r2SCAN gives Zr4GeP [P4/mcc] a nearest-neighbour Ge–Ge distance of 2.70 angstrom, a nearest-neighbour P–P distance of 2.70 angstrom and a Zr–P nearest-neighbor distance of 2.77 angstrom. r2SCAN predicts that HgBeS2 [Pna21] (at 600 K) has a 50% thermal conductivity accumulation frequency at 100 nm grain size of 52 1/cm and a 90% thermal conductivity accumulation frequency at 100 nm grain size of 241 1/cm. r2SCAN predicts that Sc4SbS3 [P63/mmc] has an incompressibility of 95 GPa. r2SCAN gives Nb5Pt4Zn [P4/mmm, tetragonal] a density of states at the Fermi energy of 0.52 per eV per atom. r2SCAN+rVV10 predicts that Rb2KLaBr6 [P2_1/c, monoclinic] has an energy above the ground-state hull of 43 meV per atom, an atomization energy per atom of 3.68 eV atom⁻¹ and a density ρ of 3.59 g/cc. r2SCAN+U gives Ba2Ce(CO3)3F [P2_1/m, monoclinic] an elastic tensor component C46 of -7.9 GPa. r2SCAN+rVV10 predicts that RbSnSbI6 [P312, trigonal] has a number of 4p electrons per rubidium atom in filled states of 6.0, a barycentre of the filled part of the Rb 4p band referenced to the valence band edge Ev of -10.45 eV, a number of 5s electrons per tin atom in filled states of 2.0, a barycentre of the filled part of the Sn 5s band referenced to the valence band edge Ev of -5.06 eV, a number of 5p electrons per tin atom in filled states of 1.7 and a number of 5s electrons per antimony atom in filled states of 2.0. r2SCAN+rVV10 shifted to the HSE06 gap gives KAgMgCl4 [P21/m] a n(0) of 1.69, a clamped-ion dielectric permittivity ε(∞) of 2.87, a refractive index at 589 nm of 1.72, a long-wavelength refractive-index anisotropy of 0.033, a birefringence (λ = 589 nm) of 0.035 and a constringence of 44. r2SCAN+rVV10 with HSE06 band edges gives the GaS/ZrNBr vdW heterojunction (remark: this method failed a lab check: barrier for holes) a hole barrier from the bottom layer into the top layer of -0.188 eV. r2SCAN predicts that NiFeSe4 [P2_1/c, monoclinic] has an elastic tensor component C11 of 202 GPa, an elastic tensor component C12 of 27.7 GPa, an elastic tensor component C13 of 30.2 GPa, an elastic tensor component C22 of 210 GPa, an elastic tensor component C23 of 34.5 GPa and an elastic tensor component C33 of 219 GPa. r2SCAN+rVV10 gives BaSr3Pd [Pmn2_1, orthorhombic] a plasma frequency of 1.70 eV, a root mean square (RMS) electron velocity on the Fermi surface of 2.87 ×10⁵ m/s, a product of electrical resistivity ρ and carrier mean free path λ of 53.1 ×10⁻¹⁶ Ω m², a maximum Drude plasma frequency of 2.06 eV and a best-axis ρλ of 36.9 ×10⁻¹⁶ Ω m². r2SCAN gives Pt3Zn7 [C2/m, monoclinic] a 5d-projected local density of states at the Fermi level per eV per platinum atom of 0.22 and a 3d-projected local density of states at the Fermi level per eV per zinc atom of 0.008.